Simulation summary

With DFT-r2SCAN, we obtain for Y3Ni4Cu2 in C2/m an Y 4d PDOS at EF (states/eV/Y atom) of 0.74, a Ni 3d PDOS at EF (states/eV/Ni atom) of 0.38 and a Cu 3d PDOS at EF (states/eV/Cu atom) of 0.12.